Simulation summary

r2SCAN+D3(BJ) gives In3Ga3SeTe5 (Cm) a conventional cell volume of 769.6 Å³ and a number of atoms in the cell of 24.
MS1 gives Cu2Sn (P4/nmm) a conventional cell volume (6 atoms) of 92.08 Å³ and a volume per atom of 15.35 Å³.
GGA-PBEsol gives ordered In0.5Ga0.5N (P3m1) a volume of the unit cell of 53.59 Å³, a number of atoms in the cell of 4 and a volume per atom of 13.40 Å³.
r²SCAN gives WO2 (P21/c) a unit-cell volume of 120.3 Å³ and a number of formula units Z of 4.
r2SCAN+U predicts that Rb3BaPu2O9 (Cm) has a unit-cell volume of 532.8 Å³, a number of formula units Z of 2 and a volume per atom of 17.76 Å³.
GGA-PBEsol predicts that B20 MnSi (P213) has a unit cell volume of 89.33 Å³ and a number of formula units Z of 4.
r²SCAN gives AlRhO3 (P6_3/mmc) a conventional cell volume (10 atoms) of 97.70 Å³.
r²SCAN predicts that SmMgPd (P-62m) has a unit cell volume (9 atoms) of 201.2 Å³.